Calculated properties

crystal & space group & method & DOS(E$_F$) (with SOC) [per eV per atom] \\
\hline
YbMnO$_4$ & I4$_1$/amd & r2SCAN+U & 1.51 \\